{"formula": "Fr2PbO3", "sg": "Cmcm", "xc": "r2SCAN meta-GGA", "computed energy band gap [eV]": 1.8}
{"formula": "PuCu2Ba3O9", "sg": "C2/m, monoclinic", "xc": "r2SCAN+U", "computed energy band gap [eV]": 0.9}
{"formula": "GaInNAs(11-20)", "sg": "P3m1, trigonal", "case": "slab thickness = 5.6 Å", "xc": "DFT (PBEsol)", "computed energy band gap [eV]": 0.5}
{"formula": "BiHP4O12", "sg": "P-1, triclinic", "xc": "HSE06 hybrid DFT", "computed energy band gap [eV]": 6.7}
{"formula": "NiMn5Cl12", "sg": "C2/m", "xc": "HSE06 hybrid DFT", "computed energy band gap [eV]": 3.8}
{"formula": "PdSiS", "sg": "Pca21", "xc": "BEEF-vdW", "computed energy band gap [eV]": 0.3}
{"formula": "ZnMn2As2", "sg": "P-3m1, trigonal", "xc": "r2SCAN meta-GGA", "computed energy band gap [eV]": 0.6}
{"formula": "SnSb2Te4", "sg": "R-3m, rhombohedral", "case": "uniaxial [1-100] strain of -0.75%", "xc": "r2SCAN+rVV10", "computed energy band gap [eV]": 0.4}
{"formula": "Zr3Cr2C2N3", "sg": "I4mm", "xc": "MS1", "computed energy band gap [eV]": 0.0}
{"formula": "C14H15BrN2O2", "sg": "C2, monoclinic", "xc": "HSE06 hybrid DFT", "computed energy band gap [eV]": 3.9}
{"formula": "MoVGa2O6", "sg": "C2/c, monoclinic", "xc": "HSE06 hybrid DFT", "computed energy band gap [eV]": 2.2}
{"formula": "Hg2SnZn3S6", "sg": "P1, triclinic", "case": "uniaxial [100] strain of -3.6%", "xc": "DD-r2SCANH", "computed energy band gap [eV]": 1.4}
{"formula": "HgZn2Co3Zr3", "sg": "Amm2, orthorhombic", "case": "(001) plane strained biaxially by -4.5%", "xc": "HSE06 hybrid DFT", "computed energy band gap [eV]": 0.0}
{"formula": "InGeBr3", "sg": "Cmcm, orthorhombic", "xc": "HSE06 hybrid DFT", "computed energy band gap [eV]": 2.4}
{"formula": "Ag4Au2TaNbSe4S4", "sg": "Pmm2", "xc": "HSE06 hybrid DFT", "computed energy band gap [eV]": 2.1}
{"formula": "AuRhCa2N", "sg": "P4/mmm, tetragonal", "xc": "r2SCAN meta-GGA", "computed energy band gap [eV]": 0.0}
{"formula": "stannite ZnCu2SiS4", "sg": "I-42m, tetragonal", "xc": "HSE06 hybrid DFT", "computed energy band gap [eV]": 2.6, "measured": "ZnCu2SiS4 (α, orthorhombic): band gap = 3.04 eV"}
{"formula": "RbAg2ZnF5", "sg": "Immm", "xc": "HSE06 hybrid DFT", "computed energy band gap [eV]": 3.5}
{"formula": "RhYH6", "sg": "R-3m, rhombohedral", "xc": "r2SCAN meta-GGA", "computed energy band gap [eV]": 1.5}
{"formula": "AgYF4", "sg": "P3, trigonal", "xc": "HSE06 hybrid DFT", "computed energy band gap [eV]": 4.7}
{"formula": "Co2Na3SbO6", "sg": "C2/m, monoclinic", "xc": "r2SCAN+U+rVV10", "computed energy band gap [eV]": 2.2}
{"formula": "cubic GaFeMn2", "case": "(001) plane strained biaxially by -3%", "xc": "r2SCAN meta-GGA", "computed energy band gap [eV]": 0.0}
{"formula": "Mg6Pb2Se4Te3S", "sg": "Fmm2, orthorhombic", "case": "under biaxial strain of -3% in the (001) plane, other dimensions fixed", "xc": "HSE06 hybrid DFT", "computed energy band gap [eV]": 1.8}
{"formula": "BaSrCu2P2", "sg": "P-3m1", "xc": "HSE06 hybrid DFT", "computed energy band gap [eV]": 0.0}
{"formula": "Al3Ga2InAs4Sb2", "sg": "Cm, monoclinic", "case": "uniaxial [100] strain of +1.5%", "xc": "r2SCAN+SOC", "computed energy band gap [eV]": 0.4}
{"formula": "Sn2In", "sg": "Pnnm, orthorhombic", "case": "using the AuSn2 cell parameters", "xc": "DFT (PBEsol)", "computed energy band gap [eV]": 0.0}
{"formula": "PbTiCa2O6", "sg": "Fm-3m, cubic", "xc": "HISS", "computed energy band gap [eV]": 4.5}
{"formula": "K2AgAuSe2", "sg": "P-6m2", "case": "on the lattice of K2AgAuTe2", "xc": "DFT (PBEsol)", "computed energy band gap [eV]": 0.0}
{"formula": "FeCuSb", "sg": "P4/nmm, tetragonal", "xc": "DFT-LDA", "computed energy band gap [eV]": 0.0}
{"formula": "AgCdCl3", "sg": "P-31m, trigonal", "case": "using the MgAgCl3 cell parameters", "xc": "r2SCAN meta-GGA", "computed energy band gap [eV]": 2.9}
{"formula": "Cu2GeTe4", "sg": "I-42m", "xc": "HSE06 hybrid DFT", "computed energy band gap [eV]": 0.0}
{"formula": "NaLiZn2H6", "sg": "C2/c", "xc": "HSE06 hybrid DFT", "computed energy band gap [eV]": 4.2}